DFT results

According to r2SCAN meta-GGA, Li8ZnCdN4 in P2/m, No. 10 has a unit cell volume of 148.0 Å³ and a number of atoms in the cell of 14.